Computed values

| compound | symmetry | theory | result |
|---|---|---|---|
| Cr2Ga2SeS5 | Cm | r2SCAN+rVV10 | volume of the conventional unit cell 395.9 Å³; number of atoms in the cell 20 |
| tetragonal Li2Ca2AsSb | P4mm | PBE | cell volume 182.3 Å³; number of formula units Z 1; volume per atom 30.38 Å³ |
| Mo2NiP3 | C2/m | r²SCAN | volume of the conventional unit cell (24 atoms) 336.2 Å³ |
| hexagonal MoGe2 | P6_222 | CHGNet 0.3.0 (machine-learned potential) | conventional cell volume 138.8 Å³; number of formula units Z 3; volume per atom 15.42 Å³ |
| orthorhombic Hf2BN | Cmcm | r²SCAN | unit cell volume 196.3 Å³; number of atoms in the cell 16 |
| orthorhombic NbMo2WS8 | Imm2 | optB88-vdW | cell volume V (24 atoms) 451.2 Å³; volume per atom 18.80 Å³ |
| cubic V6PtGa | Pm-3 | r²SCAN | unit cell volume 109.3 Å³; number of atoms in the cell 8 |
| Ni3C | R-3c | r²SCAN | unit cell volume (hexagonal axes, Z = 6) 230.9 Å³ |